Task: estimate the DFT-r2SCAN result for La2Sn2O7 (Fd-3m).
Answer: single-axis rms displacement u_rms (La, 298 K) 0.071 Å, single-axis rms displacement u_rms (Sn, 298 K) 0.054 Å and single-axis rms displacement u_rms (O, 298 K) 0.077 Å

Q: What does DFT-r2SCAN give for Rb2Li14Pb3O14 (Immm)?
A: The single-axis rms displacement u_rms (Rb, 298 K) is 0.139 Å, the single-axis rms displacement u_rms (Li, 298 K) is 0.109 Å, the single-axis rms displacement u_rms (Pb, 298 K) is 0.066 Å and the single-axis rms displacement u_rms (O, 298 K) is 0.088 Å.

Task: estimate the DFT-r2SCAN result for YbTaO4 (P2/c).
Answer: single-axis rms displacement u_rms (Yb, 298 K) 0.062 Å, single-axis rms displacement u_rms (Ta, 298 K) 0.056 Å and single-axis rms displacement u_rms (O, 298 K) 0.076 Å

Task: estimate the DFT-r2SCAN result for Y4Zr3O12 (P-1).
Answer: single-axis rms displacement u_rms (Y, 298 K) 0.063 Å, single-axis rms displacement u_rms (Zr, 298 K) 0.060 Å and single-axis rms displacement u_rms (O, 298 K) 0.077 Å

Q: What does DFT-r2SCAN give for CdGeAsP (Cc)?
A: The single-axis rms displacement u_rms (Cd, 298 K) is 0.121 Å, the single-axis rms displacement u_rms (Ge, 298 K) is 0.092 Å, the single-axis rms displacement u_rms (As, 298 K) is 0.097 Å and the single-axis rms displacement u_rms (P, 298 K) is 0.096 Å.

Task: estimate the DFT-r2SCAN result for potassium oxalate (Pbam).
Answer: single-axis rms displacement u_rms (K, 298 K) 0.138 Å, single-axis rms displacement u_rms (C, 298 K) 0.113 Å and single-axis rms displacement u_rms (O, 298 K) 0.151 Å

Q: What does DFT-r2SCAN give for Na2S2O3 (P21/c)?
A: The single-axis rms displacement u_rms (Na, 298 K) is 0.145 Å, the single-axis rms displacement u_rms (S, 298 K) is 0.121 Å and the single-axis rms displacement u_rms (O, 298 K) is 0.138 Å.

Q: What does r2SCAN+rVV10 give for MgHgTe2 (I-42d)?
A: The single-axis rms displacement u_rms (Mg, 298 K) is 0.150 Å, the single-axis rms displacement u_rms (Hg, 298 K) is 0.190 Å and the single-axis rms displacement u_rms (Te, 298 K) is 0.141 Å.